DFT results

| Formula | Symmetry | Functional | Result |
|---|---|---|---|
| B1 N1 Pt1 Ti2 | R-3m, no. 166 | r2SCAN meta-GGA | volume of the unit cell (hexagonal axes) 333.6 Å³; number of atoms in the cell 30 |
| Ge1 Sn2 | C2/m, no. 12 | r2SCAN meta-GGA | conventional cell volume 1112 Å³; number of atoms in the cell 36; volume per atom 30.89 Å³ |
| Al2 C2 N3 V3 | R3m, no. 160 | SevenNet-l3i5 (machine-learned potential) | volume of the unit cell (hexagonal axes, Z = 3) 265.4 Å³ |
| C4 S2 Sc8 Se1 Te1 | Imm2, no. 44 | r2SCAN meta-GGA | volume of the conventional unit cell 522.2 Å³; number of formula units Z 2 |
| LiBiTe2 | R-3m | GGA-PBEsol | cell volume (hexagonal axes) 340.8 Å³; number of formula units Z 3 |
| F3 Hg1 Pb1 | R3c, no. 161 | PET-MAD-S 1.6 (machine-learned potential) | conventional cell volume (hexagonal axes, 30 atoms) 522.2 Å³ |
| Al1 As6 Ga5 | P3m1, no. 156 | GGA-PBEsol | volume of the conventional unit cell (Z = 1) 272.6 Å³; volume per atom 22.71 Å³ |
| α-AgF2 | Pbca, no. 61 | r2SCANh | volume of the unit cell (12 atoms) 166.3 Å³ |
| ordered Hf0.5Ti0.5O2 | P-4m2, no. 115 | optB88-vdW | unit-cell volume (6 atoms) 63.77 Å³; volume per atom 10.63 Å³ |
| D03 Fe3Ga | - | revPBE+D3 | unit cell volume 184.0 Å³; number of formula units Z 4 |
| Ge2 O8 Si1 Sn1 | P-4, no. 81 | r2SCAN meta-GGA | cell volume 202.2 Å³; number of atoms in the cell 12 |
| Au2HgSiS4 | I-42m | r2SCAN meta-GGA | conventional cell volume (16 atoms) 352.1 Å³; volume per atom 22.01 Å³ |